Q: What does r2SCAN+rVV10 give for InMo₃Te₃ [P6₃/m]?
A: The occupied Te 5s band centre relative to E_F is -12.01 eV, the n(Te 5p) per atom summed over filled states is 4.3 and the occupied Te 5p band centre relative to E_F is -3.55 eV.

Q: What does r2SCAN+U give for MgMo₂O₄ [Cm]?
A: The mean Bader atomic volume of magnesium is 5.0 Å³, the mean Bader atomic volume of molybdenum is 12.3 Å³ and the mean Bader atomic volume of oxygen is 13.0 Å³.

Task: estimate the GGA-PBEsol result for BeZnSeTe [Pmm2] (+3.6% uniaxial strain along [001]).
Answer: lowest zone-center optical phonon frequency (negative if imaginary) 77.09 cm-1, average κ_L at 300 K 17.76 W/m-K and isotropic average of the lattice thermal conductivity tensor at 300 K in the absence of isotopic disorder 19.23 W/m-K

Task: estimate the HSE result for RbMgScF₆ [Imma].
Answer: calculated min. direct gap 8.45 eV and calculated SOC-corrected band gap 8.30 eV

Q: What does r²SCAN give for AlGe₂AsO₈ [Cmmm]?
A: The density is 5.69 g/cc, the energy relative to competing phases is 11 meV per atom and the cohesive energy is 5.06 eV/atom.

Q: What does r²SCAN give for NdRh₃Si₂ [P6/mmm]?
A: The C11 is 319 GPa, the C12 is 87.0 GPa, the C13 is 124 GPa, the C33 is 370 GPa and the C44 is 95.7 GPa.

Task: estimate the r²SCAN result for Ta₂BAs [P6₃/mmc].
Answer: volume-normalised absorption cross-section of a small spherical particle in water over 400–700 nm 12 μm²/μm³ and volume-normalised absorption cross-section of a small spherical particle in water over 700–1350 nm 4.9 μm²/μm³

Task: estimate the r2SCAN+rVV10 result for Cs₂AgAlAs₂ [Ibam].
Answer: electron effective mass along the c axis 0.22 mₑ, effective mass of electrons along the crystallographic a axis 0.34 mₑ and electron effective mass along b 1.7 mₑ

Task: estimate the r2SCAN+rVV10 with HSE06 band edges result for interstitial H in SbOF₃ [P1̄] (in equilibrium with the phases into which the crystal would decompose).
Answer: E_form at the VBM (q = +1) -2.38 eV, E_form at the VBM (q = 0) 1.61 eV and E_form at the VBM (q = -1) 5.04 eV

Task: estimate the r²SCAN result for Pd2CuAu [R3m].
Answer: volume 15 A^3/atom

Q: What does r²SCAN give for the (100) surface of UCoGa5 [P4/mmm] (ending in UCoGa2 over 3 Ga)?
A: The E_vac − E_F is 3.8 eV.

Task: estimate the r²SCAN result for Sc₆PSe₃S₂ [C2/m].
Answer: n(Sc 3d) per atom summed over filled states 1.9, occupied Sc 3d band centre relative to E_F -3.33 eV, n(P 3p) per atom summed over filled states 4.0, occupied P 3p band centre relative to E_F -3.90 eV, n(Se 4p) per atom summed over filled states 4.8 and occupied Se 4p band centre relative to E_F -4.76 eV

Task: estimate the r2SCAN+rVV10 result for amorphous Ge–Bi–Al–O (25.8 at.% Ge, 7 at.% Bi, 2.1 at.% Al and 65.2 at.% O) (remark: a learned potential made the glass).
Answer: ε_∞ 3.09 and relative permittivity ε_r (static) 8.76

Q: What does r²SCAN give for V₆AuAs [Pm3̄]?
A: The real dielectric function ε_1(633 nm) is 3.3 and the imaginary part of the dielectric constant at a wavelength of 633 nm is 33.

Q: What does r2SCAN+rVV10 give for C3H2CuN7 [P21/c]?
A: The hole DOS mass m_dh is 17 mₑ, the 300 K effective density of valence-band states N_V is 1.8e+21 cm⁻³ and the splitting of the top two valence bands is 0.00 eV.

Q: What does r2SCAN+SOC give for Aurivillius-phase barium bismuth niobate?
A: The spin splitting of the valence band is 0.00 meV, the valence-band spin-splitting coefficient α is 0.00 eV Å, the SOC-induced conduction-band spin splitting is 0.00 meV and the linear spin-splitting coefficient of the conduction band is 0.00 eV Å.

Task: estimate the r²SCAN result for BaAuAl2 [R-3m].
Answer: volume 26 A^3/atom

Task: estimate the HSE06+SOC result for Sr₄BiNTe [I4mm].
Answer: a-axis electrical conductivity per relaxation time σ/τ of the undoped material at 600 K 0.00041 ×10¹⁸ per Ω m s, a-axis electrical conductivity per relaxation time σ/τ of the undoped material at 900 K 0.016 ×10¹⁸ per Ω m s, intrinsic σ/τ along c at 600 K 0.00012 ×10¹⁸ per Ω m s and intrinsic σ/τ along c at 900 K 0.0049 ×10¹⁸ per Ω m s

Q: What does r²SCAN give for CaRh₂O₄ [Pnma]?
A: The C44 is 99.3 GPa, the C55 is 67.4 GPa and the C66 is 73.4 GPa.

Q: What does MACE-MPA-0 (machine-learned potential) give for LuSc₂ZnN [P4/mmm]?
A: The bulk modulus K is 100 GPa.

Q: What does r2SCAN+rVV10 give for C₁₀H₁₂F₆FeN₄O₆S₂ [P1̄]?
A: The C45 is -0.7 GPa, the C46 is -2.3 GPa and the C56 is 1.3 GPa.

Q: What does r2SCAN+rVV10 give for YIn₂PuSe₄ [P2/m]?
A: The net magnetic moment μ is 0.0 μB per atom.

Task: estimate the r²SCAN result for SrCuPu₂N₄ [Cmcm].
Answer: N_4d(E_F) of Sr in states/(eV·Sr atom) 0.064, N_3d(E_F) of Cu in states/(eV·Cu atom) 0.18, N_6d(E_F) of Pu in states/(eV·Pu atom) 0.059, N_5f(E_F) of Pu in states/(eV·Pu atom) 1.35 and N_2p(E_F) of N in states/(eV·N atom) 0.15

Task: estimate the r2SCAN shifted to the HSE06 gap+SOC result for BiSc₃S₆ [P2₁/m].
Answer: n(0) 3.00, high-frequency dielectric constant 9.02, real part of the complex refractive index at 589 nm 3.47, static electronic birefringence 0.075, birefringence value (Δn) at λ = 589 nm 0.149 and direct absorption edge (α = 1 μm⁻¹) 2.25 eV

Q: What does r²SCAN give for the (110) face of Pd₃CuIn₂ [P4/mmm] (9.2 Å film)?
A: The average nearest-neighbour interatomic distance is 2.673 angstrom, the film thickness t from the outermost nuclear positions is 7.458 angstrom and the closest atom–atom distance is 2.591 angstrom.

Task: estimate the SevenNet-0 (machine-learned potential) result for LaNiO2 [P4/mmm] (-2% biaxial strain in the (100) plane) (remark: without LO-TO splitting).
Answer: highest-frequency Γ mode without LO–TO splitting 484 cm-1

Q: What does r2SCAN+SOC give for Sc₄Ag₂ZnAl [R3̄m]?
A: The volume is 20 A^3/atom.

Task: estimate the HSE result for CsGeVI₆ [C2].
Answer: max. abs. magnetic moment per V atom (within atomic spheres) 2.44 μB

Task: estimate the optB88-vdW result for HfSbSe₄ [C2/m].
Answer: bulk modulus K 32 GPa

Task: estimate the r²SCAN result for LuB₆O₉(OH)₃ [R3c].
Answer: lutetium electric field gradient (V_zz) -9.68 ×10²¹ V/m², η of the EFG at Lu 0.00, size of the Lu NMR quadrupolar coupling C_Q 817 MHz, frequency of the uppermost Lu NQR line 175 MHz, hydrogen electric field gradient (V_zz) 3.63 ×10²¹ V/m² and η of the EFG at H 0.13

Task: estimate the r²SCAN result for BaCa₅Au₆ [P2/m].
Answer: N_5d(E_F) of Ba in states/(eV·Ba atom) 1.06, N_3d(E_F) of Ca in states/(eV·Ca atom) 0.58 and N_5d(E_F) of Au in states/(eV·Au atom) 0.049

Task: estimate the r²SCAN result for zirconium titanate [P2/c] (at 600 K).
Answer: phonon frequency below which 50% of the heat is carried for a grain size of 100 nm 126 cm-1 and phonon frequency below which 90% of the heat is carried for a grain size of 100 nm 441 cm-1